| formula | space group | theory | result |
|---|---|---|---|
| Al3InP4 | P3m1 | DFT (PBE) | unit cell volume 177.4 Å³; number of formula units Z 1 |
| VBi2O5 | C2/c | r2SCAN+U | unit cell volume 1445 Å³; number of formula units Z 12 |
| CsAgMgTe2 | I-4m2 | DFT (PBEsol) | unit cell volume (Z = 2) 321.0 Å³ |
| CaSrNaKI6 | R3 | SevenNet-l3i5 (machine-learned potential) | unit cell volume (hexagonal axes) 1354 Å³; number of formula units Z 3 |